First-principles data

Formula & Symmetry & Method & Mean width of the phonons, as a share of their frequency, in r2SCAN+U at 300 K [%] \\
\hline
MgMo2O4 & Fd-3m & Boltzmann equation in r2SCAN+U & 0.5 \\